{"compound": "CdBeSSe", "space_group": "P3m1", "method": "vdW-DF-cx", "unit cell volume [Å³]": 82.23, "number of formula units Z": 1}
{"compound": "monoclinic AuAlS2", "space_group": "P2/c", "method": "PET-OMAD-S (machine-learned potential)", "unit cell volume [Å³]": 146.9, "number of atoms in the cell": 8}
{"compound": "tetragonal AgGaI4", "space_group": "I-4", "method": "r²SCAN+rVV10", "unit cell volume [Å³]": 459.7, "number of formula units Z": 2, "volume per atom [Å³]": 38.31}
{"compound": "trigonal Nb2GeSn", "space_group": "P3m1", "method": "DFT-PBE", "unit cell volume [Å³]": 166.4, "number of formula units Z": 2}
{"compound": "In2Ga3N5", "space_group": "I-4m2", "method": "BEEF-vdW", "unit cell volume (20 atoms) [Å³]": 270.7}
{"compound": "monoclinic La2Rh3C2", "space_group": "P21/c", "method": "DFT-r2SCAN", "unit cell volume [Å³]": 499.0, "number of formula units Z": 4, "volume per atom [Å³]": 17.82}
{"compound": "hexagonal CrI3", "space_group": "P63/mcm", "method": "r²SCAN+rVV10", "unit cell volume [Å³]": 282.1, "number of formula units Z": 2}
{"compound": "Ni3RhPt2", "space_group": "P3m1", "method": "HISS", "remark": "doubtful", "unit cell volume (6 atoms) [Å³]": 81.62}
{"compound": "orthorhombic Cr4O5F2", "space_group": "C2221", "method": "r²SCAN+U+rVV10", "unit cell volume (Z = 12) [Å³]": 1345, "volume per atom [Å³]": 10.19}
{"compound": "cubic Si3Ge5", "space_group": "P-43m", "method": "GFN1-xTB (tight binding)", "unit cell volume [Å³]": 187.3, "number of formula units Z": 1}
{"compound": "Fe3SO6", "space_group": "R3", "method": "DFT (LDA)", "unit cell volume (hexagonal axes, Z = 3) [Å³]": 320.0, "volume per atom [Å³]": 10.67}
{"compound": "orthorhombic GaAl3AsSb3", "space_group": "Amm2", "method": "PET-OMAD-S (machine-learned potential)", "unit cell volume (16 atoms) [Å³]": 439.6}